Computed values

[r2SCAN] BaMgGa2Al (I-4m2): ε″ (interband, 0.5 eV) = 31, ε″ (interband, 0.75 eV) = 28, ε″ (interband, 1 eV) = 25, ε″ (interband, 1.25 eV) = 23, ε″ (interband, 1.5 eV) = 22, ε″ (interband, 2 eV) = 22